Computed values

r2SCAN gives Zr2Ru3Ga2 (C2/m, No. 12) a real part of the dielectric constant at a wavelength of 633 nm of 11 and an imaginary permittivity ε″ at 633 nm of 22. r2SCAN predicts that Ti3WMo2B4 (Amm2, No. 38) has a real part of the dielectric constant at a wavelength of 633 nm of 7.5 and an imaginary permittivity ε″ at 633 nm of 27. r2SCAN gives Hf3NiAl3Ge2 (P-62m, No. 189) a real part of the dielectric constant at a wavelength of 633 nm of 5.7 and an imaginary permittivity ε″ at 633 nm of 24. r2SCAN predicts that Ti2Zn5Al (Pbam, No. 55) has a real part of the dielectric constant at a wavelength of 633 nm of 1.8 and an imaginary permittivity ε″ at 633 nm of 16. r2SCAN predicts that ScRuIn2 (Cmcm, No. 63) has a real part of the dielectric constant at a wavelength of 633 nm of 5.9 and an imaginary permittivity ε″ at 633 nm of 23. r2SCAN predicts that Y2HfPd9 (P4/mmm, No. 123) has a real part of the dielectric constant at a wavelength of 633 nm of 27 and an imaginary permittivity ε″ at 633 nm of 23. r2SCAN predicts that ErCu4Ag (F-43m, No. 216) has a real part of the dielectric constant at a wavelength of 633 nm of -1.5 and an imaginary permittivity ε″ at 633 nm of 22. r2SCAN predicts that Pd3Pt2Au (P4/mmm, No. 123) has a real part of the dielectric constant at a wavelength of 633 nm of -18 and an imaginary permittivity ε″ at 633 nm of 19. r2SCAN gives Sr2CaPt2 (P4/mbm, No. 127) a real part of the dielectric constant at a wavelength of 633 nm of 0.89 and an imaginary permittivity ε″ at 633 nm of 13. r2SCAN predicts that La8Ag2Sn (C2/m, No. 12) has a real part of the dielectric constant at a wavelength of 633 nm of -10 and an imaginary permittivity ε″ at 633 nm of 19. r2SCAN gives RhPt5B3 (C2/m, No. 12) a real part of the dielectric constant at a wavelength of 633 nm of 0.37 and an imaginary permittivity ε″ at 633 nm of 15. r2SCAN predicts that Ti4AuAlC2 (P-6m2, No. 187) has a real part of the dielectric constant at a wavelength of 633 nm of 3.8 and an imaginary permittivity ε″ at 633 nm of 15. r2SCAN gives BaAu3In3 (Pmmn, No. 59) a real part of the dielectric constant at a wavelength of 633 nm of -8.8 and an imaginary permittivity ε″ at 633 nm of 14. r2SCAN gives Ca3Au4Zn7 (C2/m, No. 12) a real part of the dielectric constant at a wavelength of 633 nm of -16 and an imaginary permittivity ε″ at 633 nm of 15. r2SCAN gives Sr3Ga2Sn4 (C2/m, No. 12) a real part of the dielectric constant at a wavelength of 633 nm of 8.6 and an imaginary permittivity ε″ at 633 nm of 22. r2SCAN gives Zr3Co2Ir (Cmmm) a real part of the dielectric constant at a wavelength of 633 nm of 6.8 and an imaginary permittivity ε″ at 633 nm of 18.